Computed values

Formula, Symmetry, Theory, Result
Sr3Al2As4, C2/c, HSE06 hybrid DFT, computed least direct gap 1.78 eV; computed band gap with spin-orbit coupling 1.75 eV
BiMnSnO6, Pc, HSE06 hybrid DFT, computed least direct gap 1.52 eV
NaCo2(SeO4)2(OH)·H2O, Cm, HSE06 hybrid DFT, computed least direct gap 4.07 eV
KInP, C2/m, HSE06 hybrid DFT, computed least direct gap 1.55 eV; computed band gap with spin-orbit coupling 1.19 eV
Na4SiO4, P-1, HSE06 hybrid DFT, computed least direct gap 5.13 eV
SrNpTaO6, P-31c, r2SCAN meta-GGA, computed least direct gap 0.97 eV
Cd2SiS4, I-42m, HSE06 hybrid DFT, computed least direct gap 3.71 eV
C10H20N2O2, P-1, HSE06 hybrid DFT, computed least direct gap 5.93 eV; computed band gap with spin-orbit coupling 5.93 eV